Compound; Symmetry; Functional; Remark; Result
ordered Sn0.125Ge0.875; P3m1, trigonal; PBE; -; unit cell volume (8 atoms) 204.6 Å³
Sr2Ni4GeAs3; P-4m2; r2SCAN; -; volume of the unit cell (10 atoms) 171.0 Å³
AlCoSi2; I-4m2, tetragonal; r2SCAN; -; "conventional cell volume 227.4 Å³; number of atoms in the cell 16"
Nd6CaN7; R-3, rhombohedral; r2SCAN; -; "conventional cell volume (hexagonal axes) 711.5 Å³; number of atoms in the cell 42"
Cu3Nb; P4/mmm, tetragonal; r2SCAN; -; "cell volume 52.51 Å³; number of atoms in the cell 4"
thallium(I) arsenate; Imm2, orthorhombic; r2SCAN; -; "conventional cell volume 313.9 Å³; number of atoms in the cell 16"
Ti2PbSrO6; Amm2, orthorhombic; r2SCAN+U; -; unit-cell volume (20 atoms) 247.4 Å³
AgScY; I4mm, tetragonal; HSE06; -; "volume of the unit cell 150.0 Å³; number of formula units Z 2"
Sc6Hf6Ti4C11; R-3m; r2SCAN; -; "unit cell volume (hexagonal axes) 1161 Å³; number of formula units Z 3"
β-beryllium oxide; -; PBEsol+D3(BJ); -; "cell volume V 55.97 Å³; number of atoms in the cell 8; volume per atom 6.996 Å³"
CdCu2SiS4; Pmn21, orthorhombic; PBEsol; -; volume of the conventional unit cell (Z = 2) 298.7 Å³
Nb4SiC3 MAX phase; -; r2SCAN; -; unit cell volume (Z = 2) 201.3 Å³
AuAg3Pd4; R-3m, rhombohedral; SevenNet-l3i5 (machine-learned potential); -; cell volume V (hexagonal axes, Z = 3) 398.7 Å³
NbTaK2O6; P4/mmm, tetragonal; r2SCAN+SOC; -; "volume of the conventional unit cell 127.3 Å³; number of formula units Z 1"
HfCaSb; P4/nmm, tetragonal; r2SCAN; -; unit cell volume (Z = 2) 157.0 Å³
AgLa3O5; R3m, rhombohedral; r2SCAN; -; "conventional cell volume (hexagonal axes) 487.4 Å³; number of formula units Z 3; volume per atom 18.05 Å³"
ZnCs2F5; P4/mmm, tetragonal; r2SCAN; -; "cell volume 170.1 Å³; number of atoms in the cell 8; volume per atom 21.26 Å³"
NbAgS2; P63mc, hexagonal; r2SCAN+rVV10; -; unit cell volume (8 atoms) 144.0 Å³
Cr2K3P3S12; P21/c, monoclinic; r2SCAN; -; "volume of the conventional unit cell 2181 Å³; number of formula units Z 4; volume per atom 27.26 Å³"
ZnLi2Ge; P63/mmc, hexagonal; r2SCAN+rVV10; -; "unit-cell volume 127.8 Å³; number of formula units Z 2"
ordered CdPtSi0.75Ge0.25; Pm, monoclinic; PET-OMAD-S (machine-learned potential); doubtful: it relaxed to a cell whose proportions differ from the given one's by over 8%; unit-cell volume (12 atoms) 200.5 Å³
Ag2EuSi2; I4/mmm, tetragonal; HSE06; -; unit-cell volume (Z = 2) 198.4 Å³
Sn3C2Ge; Cmc21; PBEsol; -; "cell volume 460.9 Å³; number of formula units Z 4; volume per atom 19.20 Å³"
Pt2Ni3Fe4; Imm2, orthorhombic; r2SCAN; -; "cell volume 224.2 Å³; number of formula units Z 2"
titanium nitride; -; r2SCAN+rVV10; -; unit-cell volume (8 atoms) 75.81 Å³
MoIr; Pmma; r2SCAN; -; conventional cell volume (Z = 6) 177.7 Å³
IrFeRbAs2; I-4m2, tetragonal; PET-OMat-S (machine-learned potential); -; unit cell volume (10 atoms) 222.5 Å³
PtPdRb2O4; Amm2, orthorhombic; PBEsol; -; "unit cell volume 342.0 Å³; number of formula units Z 2; volume per atom 21.37 Å³"
AgK2Cl3; I4/mmm, tetragonal; PBE; -; "unit cell volume 345.0 Å³; number of atoms in the cell 12"
AlAgCoRu; F-43m, cubic; PBEsol; -; "volume of the conventional unit cell (16 atoms) 217.7 Å³; volume per atom 13.61 Å³"
ordered InSb0.25P0.75; P-43m, cubic; revPBE+D3(BJ); -; cell volume (8 atoms) 221.9 Å³
NbTaCN; R-3m, rhombohedral; SevenNet-0 (machine-learned potential); -; "unit-cell volume (hexagonal axes, 24 atoms) 269.5 Å³; volume per atom 11.23 Å³"